Formula & Symmetry & System & Method & Remark & Result \\
\hline
SnS–SnSe alloy (10% SnSe) doped with Na to 10^18.5 cm⁻³ and grown at 300 °C at anion share 0.85 & - & - & HSE (33% exact exchange) defect energies in mass action & in holes, at the solubility limit & log10 of the doping limit per cm³ 19.04 \\
B$_{2}$Ca$_{4}$Pb$_{3}$Rh$_{9}$ & #187 & - & r2SCAN & - & net magnetic moment 0.0 μB/atom \\
Co$_{6}$TaTi & #187 & - & SevenNet-l3i5 (machine-learned potential) & - & lowest optical phonon at the zone centre (negative if imaginary) 71.54 cm⁻¹ \\
ordered Mg$_{0.5}$Zn$_{0.5}$PtSn & #122 & - & r2SCAN+rVV10 & - & share of sunlight that a flat surface absorbs 23 % \\
HfO$_{6}$PbSr$_{2}$ & #25 & - & PBE & doubtful & hole mass (harmonic mean over directions) 1.676 m_e \\
CsLa$_{2}$Ni$_{4}$Th$_{2}$ & #71 & - & r2SCAN+rVV10 & - & density 7.47 g/cm³; energy above competing phases 94 meV/atom; cohesive energy 4.81 eV/atom; states at Fermi level 0.89 per eV per atom \\
O$_{4}$SbSc & #13 & - & r2SCAN & - & hole mass in the heaviest direction 5.20 mₑ; holes' distance to the next band at their edge 0.56 eV; electrons' least distance to the next band, among the states near their edge 1.15 eV; holes' least distance to the next band, among the states near their edge 0.00 eV; distance from the electrons' edge to the other spin's 0.00 eV; distance from the holes' edge to the other spin's 0.00 eV \\
HfN$_{2}$Nb & #187 & - & r2SCAN & - & resistivity times mean free path, ρλ (mean over directions) 13.52 10⁻¹⁶ Ω m²; resistivity times mean free path, ρλ (in the basal plane) 18.78 10⁻¹⁶ Ω m²; resistivity times mean free path, ρλ (along c) 8.661 10⁻¹⁶ Ω m²; Poisson's ratio (Hill average) 0.256; longitudinal speed of sound in a polycrystal 6.899 km/s; transverse speed of sound in a polycrystal 3.949 km/s \\
RbNd$_2$CuS$_4$ & #63 & - & r2SCAN & - & formation energy -1.9 eV/atom \\
Ca$_{3}$Ge$_{3}$Sr$_{2}$ & #108 & - & r2SCAN & - & formation energy -0.7 eV/atom \\
GaAs with 25% AlAs, doped with 10^18.8 cm⁻³ Be, grown at 400 °C with anion share 1 and 10^−1 bar of hydrogen, annealed at 400 °C & - & - & VASP (PBEsol) & in holes, at the solubility limit & log10 of the doping limit per cm³ 19.62 \\
NaO$_{4}$TiW & #156 & 2D form, 2L & optB86b-vdW & - & density of states within about 0.2 eV of the Fermi level 0.439 states/eV per atom; spin polarisation near the Fermi level 40.38 %; largest spin moment on one atom 0.567 μB \\
ordered Cs$_{0.5}$K$_{0.5}$F & #123 & - & r2SCAN+D3(BJ) & doubtful & hole mass (harmonic mean over directions) 1.548 m_e \\
Cl$_{4}$F$_{2}$Te & #87 & - & r2SCAN+D4 & - & field gradient Vzz at Cl 33.31 10²¹ V/m²; asymmetry η of the gradient at Cl 0.04; quadrupole resonance frequency of ³⁵Cl 32.91 MHz; quadrupole coupling of ³⁵Cl 65.81 MHz \\
O$_{8}$PReTh & #119 & - & r2SCAN & - & shear modulus 18 GPa; Young's modulus 50 GPa \\
O$_{5}$TaV & #63 & - & HSE06 & - & calculated band gap 3.7 eV \\